Calculated properties

Q: What does r2SCAN give for cubic Nb₃Sn?
A: The conventional cell volume is 149.2 Å³ and the number of atoms in the cell is 8.

Q: What does revPBE give for In₂PAs (space group P-4m2, tetragonal)?
A: The volume of the unit cell is 113.9 Å³ and the number of formula units Z is 1.

Q: What does r2SCAN+rVV10 give for rubidium barium neptunium sulfide (RbBa₂NpS₅) (space group Immm, orthorhombic)?
A: The unit cell volume is 569.7 Å³, the number of atoms in the cell is 18 and the volume per atom is 31.65 Å³.

Task: estimate the PBEsol result for NbSeS (space group P6₃mc, hexagonal).
Answer: cell volume (6 atoms) 118.6 Å³ and volume per atom 19.77 Å³

Q: What does r2SCAN+rVV10 give for strontium nickel silicide (SrNiSi₂) (space group R-3m, rhombohedral)?
A: The cell volume (hexagonal axes, 12 atoms) is 225.0 Å³.

Task: estimate the MACE-MPA-0 (machine-learned potential) result for Zr₂TiNbC₂Si₂ (space group Pmm2, orthorhombic).
Answer: volume of the unit cell 121.8 Å³, number of atoms in the cell 8 and volume per atom 15.23 Å³

Q: What does HSE06 give for B20 PtAl (space group P2₁3, cubic)?
A: The conventional cell volume (Z = 4) is 115.6 Å³ and the volume per atom is 14.45 Å³.

Q: What does r2SCAN+rVV10 give for AgFeCl5 (space group C2/m)?
A: The cell volume (Z = 4) is 820.4 Å³ and the volume per atom is 29.30 Å³.

Task: estimate the GFN1-xTB (tight binding) result for spinel MgGa2O4 (space group Fd-3m).
Answer: unit cell volume 617.5 Å³ and number of formula units Z 8

Q: What does PBEsol give for SnSi₂Ge₃ (space group I-4m2, tetragonal)?
A: The unit cell volume is 281.6 Å³, the number of formula units Z is 2 and the volume per atom is 23.47 Å³.

Q: What does SevenNet-0 (machine-learned potential) give for intermetallic Ti₂MoCu (space group P4/mmm, tetragonal)?
A: The unit cell volume (Z = 1) is 61.00 Å³.

Task: estimate the WC result for intermetallic PtAg₃ (space group Pm-3m, cubic).
Answer: volume of the conventional unit cell (4 atoms) 65.41 Å³

Task: estimate the rVV10 result for Pt₄O₄SeS₃ (space group P3m1, trigonal).
Answer: volume of the conventional unit cell (12 atoms) 181.1 Å³

Q: What does PBEsol give for tantalum vanadium chromium nitride (Ta₄VCr₂N₇) (space group C2/m, monoclinic) (remark: doubtful)?
A: The unit cell volume (Z = 2) is 272.4 Å³.

Task: estimate the r2SCAN+D3(BJ) result for NbMo₂Se₄Te₂ (space group P-6m2, hexagonal).
Answer: volume of the unit cell 207.2 Å³, number of atoms in the cell 9 and volume per atom 23.02 Å³

Q: What does LDA give for LaNiO2 (space group P4/mmm)?
A: The cell volume (Z = 1) is 49.16 Å³.